Simulation summary

r2SCAN meta-GGA predicts that Ta5Mn4Ru [P4/mmm] has a mean atoms-in-molecules (AIM) charge on Ta of 0.83 e, a mean atoms-in-molecules (AIM) charge on Mn of -0.72 e and a mean atoms-in-molecules (AIM) charge on Ru of -1.27 e. r2SCAN+SOC gives holes in BeSnAsP [I212121] (remark: The undoped crystal's own electrons and holes change the coefficient by 10 μV/K or more up to 10¹⁸ per cm³ at 900 K, and the second set's often at heavier doping and lower temperature too. Those values hang on the gap, and on giving electrons and holes the same relaxation time. r2SCAN usually makes a gap too narrow. HSE06 gives these bands a gap of 1.33 eV) a max. power factor/τ (Seebeck magnitude ≥ 100 μV/K, T = 300 K) of 6.4 ×10¹⁰ W/(m K² s) and a max. power factor/τ (Seebeck magnitude ≥ 100 μV/K, T = 600 K) of 29 ×10¹⁰ W/(m K² s). r2SCAN shifted to the HSE06 gap gives Rb2NaNpF6 [P-1] a static index of refraction (electronic only) of 1.49, a high-frequency dielectric constant of 2.21, a refractive index at 589 nm of 1.50, a static electronic birefringence of 0.032, an optical birefringence at 589 nm of 0.040 and a threshold energy for direct absorption of 1 per micrometer of 4.42 eV. r2SCAN meta-GGA predicts that CdBeSe2 [Pmc2_1, #26] (at 600 K) has a lattice thermal conductivity along the a axis of 4.4 W/m·K, a κ_lat (b axis) of 3.2 W/m·K and a lattice thermal conductivity κ_l in the c direction of 3.4 W/m·K. r2SCAN+U gives MnInF6 [P-1, #2] a distance between the nearest manganese and fluorine atoms of 1.87 Å and a distance between the nearest indium and fluorine atoms of 2.02 Å. rev-vdW-DF2 gives SrCaI4 [P2/m, #10] (-2% biaxial strain in the (100) plane) a V/N of 42 Å³ per atom. r2SCAN+rVV10 gives antifluorite Mg2Si (110) grown on cubic CsHgF3 (110) a work of separation per unit area of 2.67 J m-2 and a minimum atom–atom distance between film and substrate of 1.89 Å. r2SCAN meta-GGA gives HfTiV2Ge2 [I4mm] an EFG tensor eigenvalue V_zz for Hf of -10.6 ×10²¹ V/m², a η_Q(Hf) of 0.00, a Hf quadrupolar coupling magnitude of 863 MHz, a frequency of the uppermost Hf NQR line of 185 MHz, an EFG tensor eigenvalue V_zz for Ti of -2.60 ×10²¹ V/m² and a η_Q(Ti) of 0.00.